Computed values

Calculations on BiClTe/GaSe bilayer with r2SCAN+rVV10 yield a binding energy between the layers of 11.46 meV Å⁻² and an interlayer distance d of 3.712 Å.
Calculations on WTeSe/WSi₂N₄ bilayer with r2SCAN+rVV10 yield a binding energy between the layers of 19.51 meV Å⁻², an interlayer distance d of 3.408 Å and an interface dipole potential step of 0.094 eV.
Calculations on antimonene/TeO₂ bilayer with r2SCAN+rVV10 yield a binding energy between the layers of 12.84 meV Å⁻², an interlayer distance d of 3.315 Å and an interface dipole potential step of 0.063 eV.
With r2SCAN+rVV10, we obtain for WSSe on MoTe2 a binding energy between the layers of 17.40 meV Å⁻², an interlayer distance d of 3.747 Å and an interface dipole potential step of -0.015 eV.
With r2SCAN+rVV10, we obtain for WSeS/MoₓW₁₋ₓSe₂ (x = 0.75) bilayer a binding energy between the layers of 17.47 meV Å⁻², an interlayer distance d of 3.467 Å and an interface dipole potential step of 0.024 eV.
With r2SCAN+rVV10, we obtain for MoS₂/ZrNBr bilayer a binding energy between the layers of 15.43 meV Å⁻², an interlayer distance d of 3.44 Å and an interface dipole potential step of 0.082 eV.
With r2SCAN+rVV10, we obtain for MoSTe/PtSe₂ bilayer a binding energy between the layers of 16.68 meV Å⁻², an interlayer distance d of 3.675 Å and an interface dipole potential step of -0.251 eV.
With r2SCAN+rVV10, we obtain for PtSeS/PtTeS bilayer a binding energy between the layers of 15.44 meV Å⁻², an interlayer distance d of 3.223 Å and an interface dipole potential step of -0.097 eV.
With r2SCAN+rVV10, we obtain for phosphorene/ZrNI bilayer a binding energy between the layers of 16.9 meV Å⁻², an interlayer distance d of 3.66 Å and an interface dipole potential step of 0.117 eV.